Computed values

r2SCAN run on monoclinic Mg5Cu2O7 (space group C2/m) (remark: doubtful) finished: unit cell volume = 260.2 Å³, number of atoms in the cell = 28, volume per atom = 9.293 Å³
r2SCAN+U run on tetragonal Nd2NiO4 (space group I4/mmm) finished: unit-cell volume = 180.6 Å³, number of formula units Z = 2
r2SCAN+SOC run on Na2SrPbCl6 (space group R3) finished: unit cell volume (hexagonal axes, 30 atoms) = 856.5 Å³
PET-OMat-S (machine-learned potential) run on monoclinic InAl3Sb4 (space group Cm) finished: unit cell volume = 506.8 Å³, number of atoms in the cell = 16, volume per atom = 31.68 Å³
r2SCAN run on trigonal ScGaN2 (space group P3m1) finished: cell volume V = 51.88 Å³, number of atoms in the cell = 4
BEEF-vdW run on Ga4As3N (space group Pm-3m) finished: cell volume V = 143.6 Å³, number of atoms in the cell = 8
PET-OMAD-S (machine-learned potential) run on triclinic Hf4Ga2S (space group P-1) finished: unit-cell volume (Z = 1) = 128.3 Å³
r2SCAN+SOC run on tetragonal RuAl2 (space group I4/mmm) finished: unit-cell volume (6 atoms) = 82.32 Å³, volume per atom = 13.72 Å³
r2SCAN run on chalcopyrite BeGeP2 finished: cell volume (16 atoms) = 279.4 Å³
HSEsol+SOC run on cubic IrAgCuGa (space group F-43m) finished: unit cell volume (Z = 4) = 220.8 Å³
SevenNet-0 (machine-learned potential) run on α-CsReO4 (space group I41/amd) finished: conventional cell volume = 554.1 Å³, number of atoms in the cell = 24
rev-vdW-DF2 run on monoclinic Bi8TeSe3P2 (space group Pm) finished: cell volume V = 409.5 Å³, number of atoms in the cell = 14